Simulation summary

formula; space group; case; theory; remark; result
NiIr3B3; R-3; -; DFT-r2SCAN; -; "ħω_p 2.17 eV; RMS Fermi velocity 2.18 ×10⁵ m/s; figure of merit ρ_0λ 27.6 ×10⁻¹⁶ Ω m²; minimum plasma energy ħω_p 2.10 eV; maximum plasma frequency 2.20 eV; best-axis ρλ 26.8 ×10⁻¹⁶ Ω m²"
VMoPt4; P4/mmm; -; DFT-r2SCAN; -; "V 3d electron count per atom (filled states) 3.8; mean energy of the filled vanadium 3d states measured from the Fermi level -1.95 eV; Mo 4d electron count per atom (filled states) 5.2; mean energy of the filled molybdenum 4d states measured from the Fermi level -3.22 eV; Pt 5d electron count per atom (filled states) 8.9; mean energy of the filled platinum 5d states measured from the Fermi level -3.86 eV"
Ir2GaAl; P4/mmm; -; DFT-r2SCAN; -; bulk modulus B_0 250 GPa
lanthanum orthoarsenate; I41/amd; -; MACE-MPA-0+D3(BJ) (machine-learned potential); -; mean atomic volume 15.1 Å³/atom
low quartz (silicon(IV) oxide); -; interstitial copper (Cu_{i}); DFT-HSE06; shallow levels aren't counted; highest stable q 2 e
Pnnm CuSe2(101) covered by Fm-3m TiN(100); -; -; r2SCAN+rVV10; -; "interfacial work of separation 1.22 J/m2; shortest interatomic distance across the interface 2.67 angstrom; Φ(film) − Φ(substrate) -2.30 eV"
beta1-NiZn(110) surface; P4/mmm; without spin polarization; DFT-r2SCAN; -; surface energy per unit area 1.89 J/m2
LiMnIn4Se8; R3m; -; r2SCAN+rVV10; -; "principal EFG component V_zz at the Li site 0.01 ×10²¹ V/m²; principal EFG component V_zz at the Mn site 0.50 ×10²¹ V/m²; EFG asymmetry parameter η at the Mn site 0.00; Mn quadrupolar coupling magnitude 3.98 MHz; highest nuclear quadrupole resonance frequency of manganese 1.19 MHz"
CdAsS2Br; C2/m; -; DFT (LDA); -; heat of formation -0.57 eV per atom
AlSb; F-43m; interstitial Sb; r2SCAN+rVV10 with HSE06 band edges; further charges may be stable; "transition level (3+/+) above E_v 0.22 eV; transition level (3+/+) below E_c 1.54 eV; donor level (+/0) above E_v 0.62 eV; donor level (+/0) below E_c 1.14 eV; acceptor level (0/−) above E_v 0.86 eV; acceptor level (0/−) below E_c 0.90 eV"
AgCl3; R-3m; -; r2SCAN+rVV10; -; "electron effective mass in the ab plane 1.2 mₑ; conduction-band effective mass along c 0.21 mₑ"
C5H6ClN3O3; P21/c; -; r2SCAN+rVV10; -; "distance between the nearest hydrogen and nitrogen atoms 1.02 angstrom; distance between the nearest carbon and hydrogen atoms 1.08 angstrom; distance between the nearest oxygen and nitrogen atoms 1.25 angstrom; distance between the nearest carbon and nitrogen atoms 1.33 angstrom; shortest C–C bond length 1.37 angstrom; distance between the nearest carbon and chlorine atoms 1.73 angstrom"
NpCoBeP2; I-4m2; -; DFT-r2SCAN; -; "principal EFG component V_zz at the Co site 1.99 ×10²¹ V/m²; EFG asymmetry parameter η at the Co site 0.26; Co quadrupolar coupling magnitude 20.3 MHz; highest nuclear quadrupole resonance frequency of cobalt 4.31 MHz; principal EFG component V_zz at the Be site 0.11 ×10²¹ V/m²; EFG asymmetry parameter η at the Be site 0.34"
K8Au2OSe; Cmmm; -; DFT-r2SCAN; -; "Au 5d PDOS at E_F (states/eV/Au atom) 0.006; O 2p PDOS at E_F (states/eV/O atom) 0.12; Se 4p PDOS at E_F (states/eV/Se atom) 0.17"
TaTi3Ge2; I4mm; -; PET-OMAD-S (machine-learned potential); -; min. optical phonon freq. at Γ (imag. as negative) 100.7 cm⁻¹
Ca4MnF10; R-3m; -; r2SCAN+U; -; mean atomic volume 13.0 Å³/atom